crystal & symmetry & case & method & phonon frequency at 50% of cumulative κ$_{lat}$ (grain size 100 nm) [cm-1] & phonon frequency at 90% of cumulative κ$_{lat}$ (grain size 100 nm) [cm-1] \\
\hline
Ba$_{3}$MnSn$_{2}$O$_{9}$ & No. 164 & at 300 K & r2SCAN+U & 88 & 241 \\
PtScTaO6 & P42nm & at 600 K & r2SCAN & 82 & 204 \\
SrAl4Sb2O12 & I4/m & at 300 K & r2SCAN & 115 & 360 \\
Ca$_{5}$SnSe$_{6}$ & No. 12 & at 300 K & r2SCAN+rVV10 & 67 & 140 \\
CuRhSnS$_{4}$ & No. 74 & at 300 K & r2SCAN & 61 & 157 \\
CdAlIO6 & P-31c & at 300 K & r2SCAN & 90 & 312 \\
Li$_{3}$Gd(BO$_{3}$)$_{2}$ & No. 14 & at 600 K & r2SCAN & 56 & 178 \\
BaCa2Y6O12 & P-6 & at 300 K & r2SCAN & 95 & 224 \\